Compound, Symmetry, Case, Method, γ_surf [J m⁻²]
monoclinic Ga2InAsSb2, "Cm, #8", "(010) facet, film thickness 6.5 Å", DFT-PBEsol, 0.5
AlSbO4, I41md, "(100) surface, ending in O over AlSbO2", DFT-r2SCAN, 1.4